Crystal, Symmetry, Case, Functional, Remark, Result, measured
Sm2Ti2O5S2, I4/mmm, -, PBE0, 4f levels left out, calculated least direct gap 2.71 eV, band gap 2.0 eV (approximate value)
Ba8RhPd2In, P2/m, -, r2SCAN, -, plasma frequency 1.53 eV; rms Fermi velocity 2.72 ×10⁵ m/s; resistivity times mean free path 60.3 ×10⁻¹⁶ Ω m²; lowest plasma frequency 1.37 eV; highest plasma frequency 1.79 eV; resistivity times mean free path along best axis 43.8 ×10⁻¹⁶ Ω m², -
Ni5Al3(100), Pbam, 9.9 Å thick, r2SCAN, -, mean distance to the nearest neighbour 2.382 Å; distance between the film's outermost nuclei 9.003 Å; shortest distance between two atoms 2.345 Å, -
antiperovskite Sc3SnC, -, -, r2SCAN, -, volume 18.6 Å³ per atom, -
GaSbO3, R-3, -, r²SCAN+rVV10, -, energy above hull 23 meV/atom; cohesive energy 4.65 eV/atom; density 5.43 g/cm³; formation energy with spin-orbit coupling -1.769 eV/atom, -
ZnTiN2, Pna21, -, HSE06, -, calculated least direct gap 3.98 eV, -
TiNi2, Fd-3m, uniaxially strained by -0.8% along [001], EAM (force field), without LO-TO splitting, highest zone-center phonon 406 cm⁻¹, -
Rb3Ac3ThSe8, R-3m, -, r²SCAN+rVV10, -, volume 37.6 Å³ per atom, -
Cs2HgH2Br6, C2/m, -, r²SCAN+rVV10, -, mean Bader basin volume (Cs) 40.5 Å³; mean Bader basin volume (Hg) 21.5 Å³; mean Bader basin volume (H) 4.7 Å³; mean Bader basin volume (Br) 38.5 Å³, -
YIrAl, Pnma, -, r2SCAN, "metallic, and in good metals electrons carry most of the heat", bulk over shear modulus 3.18; longitudinal sound speed 4.54 km/s; transverse sound speed 2.13 km/s; mean sound speed 2.40 km/s; Debye temperature 268 K; minimum lattice thermal conductivity 0.69 W/(m K), -
Mn2FeF6, P42/mnm, -, r²SCAN+U and HSE06, -, electronic permittivity 2.32; ionic permittivity 5.00; refractive index 1.52; birefringence 0.021; reflectance below the gap 0.043; electronic polarisability 8.45 Å³ per formula unit, -
AgAlGeO4, I-4, -, r2SCAN, -, shear modulus 26.3 GPa; Young's modulus 71.0 GPa; Poisson ratio 0.35; density 4.50 g/cm³; hydrostatic bulk modulus 78.3 GPa; universal anisotropy index 0.37, -
LaPdO3, R-3c, -, HSE06, -, sizes of the largest moments within atomic spheres (Pd) 0.71 μB, -
SnNS, P21/c, conduction electrons, HSE06 + SOC, -, "highest power factor over relaxation time (with a coefficient of at least 100 microvolt per K, 300 K) 16 ×10¹⁰ W/(m K² s)", -
NbMn4Pt, F-43m, -, r2SCAN, -, formation energy -0.13 eV per atom, -
Y3MgCuAu2In2, Amm2, -, r2SCAN, -, colour CIELAB (L*) 79; colour CIELAB (a*) 3; colour CIELAB (b*) 4; colour CIELAB (C*) 5, -
SrPd2Sb, Pna21, -, r2SCAN, -, mean Bader basin volume (Sr) 18.8 Å³; mean Bader basin volume (Pd) 22.6 Å³; mean Bader basin volume (Sb) 25.3 Å³, -
RbCdYBr5Cl, P1, uniaxially strained by +1% along [001], DD-PBE0, -, calculated smallest direct gap 6.189 eV, -
ZrSiO4, I41/amd, vacancy–phosphorus complex (V_O–P_Si), HSE06, -, metastable transition level above valence band (-2/-3) 5.65 eV; metastable transition level below conduction band (-2/-3) 0.80 eV, -
Hf2Cu2Ga, P4/mbm, -, r2SCAN, -, interband ε2 (3 eV) 11; interband ε2 (5 eV) 10, -
C9H6AuClN3PS3, P-1, -, r²SCAN+rVV10, -, mean Bader charge (Cl) -0.56 e, -
YAl3C3, P63/mmc, electrons, r²SCAN + SOC, "The undoped crystal's own electrons and holes change the coefficient by 10 μV/K or more up to 10¹⁸ per cm³ at 300 K, up to 10¹⁹ at 600 K and up to 10²⁰ at 900 K, and the second set's often at heavier doping and lower temperature too. Those values hang on the gap, and on giving electrons and holes the same relaxation time. r2SCAN usually makes a gap too narrow. HSE06 gives these bands a gap of 0.60 eV", Seebeck coefficient at 600 K (doping 1e+18 per cm³) -107 μV/K; Seebeck coefficient at 600 K (doping 1e+19 per cm³) -262 μV/K; Seebeck coefficient at 600 K (doping 1e+20 per cm³) -184 μV/K; Seebeck coefficient at 600 K (doping 1e+21 per cm³) -61 μV/K, -
CaLa2SiN, P4/mmm, -, TM, -, calculated band gap 0.00 eV, -
alpha-MnMoO4-type CrVO4, C2/m, temperature: 300, "Boltzmann equation in PET-OMat, on a structure that the potential relaxed and DFT didn't", without scattering by spins, lattice thermal conductivity along b at 300 K by the Boltzmann equation in a learned potential 6.97 W/(m K); lattice thermal conductivity along c at 300 K by the Boltzmann equation in a learned potential 7.84 W/(m K), -